| compound | symmetry | method | result |
|---|---|---|---|
| ordered Sn0.5Ge0.5O2 | Cmmm | r2SCAN | modulus of elasticity in shear 118 GPa; elastic modulus 302 GPa; transverse contraction ratio 0.28; volumetric mass density 6.62 g/cm^3; bulk modulus B 226 GPa; AU 1.5 |
| CaYIr6B4 | Pmmm | r2SCAN | Fermi-level DOS projected onto Ca 3d orbitals (per eV per Ca atom) 0.24; Fermi-level DOS projected onto Y 4d orbitals (per eV per Y atom) 0.67; Fermi-level DOS projected onto Ir 5d orbitals (per eV per Ir atom) 0.20; Fermi-level DOS projected onto B 2p orbitals (per eV per B atom) 0.085 |
| POCl3 | Pmn2_1 | GW (G0W0 from HSE06) | computed minimum vertical band gap 8.950 eV; median optical excitation energy 14.78 eV |
| Ga4Pd3Ba2Ge | P-4m2 | r2SCAN | mean Ba Bader volume 25.1 Å³; mean Pd Bader volume 23.6 Å³; mean Ga Bader volume 18.0 Å³; mean Ge Bader volume 22.5 Å³ |